First-principles data

With DFT-r2SCAN, we obtain for K2Li2SrF7 [C2/m] a magnetic moment of 0.08 μB per atom.